tetragonal ZnCu₂Ni₉ (space group P4/mmm, No. 123) / r²SCAN / net moment: 0.4 μB/atom
cubic Rh₃ScC (space group Pm3̄m, No. 221) / SCAN / volume: 13 Å³/atom
YRhSi (space group P4/nmm) / r²SCAN / resistivity times mean free path along worst axis: 26.6 ×10⁻¹⁶ Ω m² / spin polarisation of current: 40 %
monoclinic Bi₂Ba₂O₅ (space group P2₁/c, No. 14) / r²SCAN / percent change of axes for 1 percent of volume (a): 0.39 / percent change of axes for 1 percent of volume (b): -0.02 / percent change of axes for 1 percent of volume (c): 0.63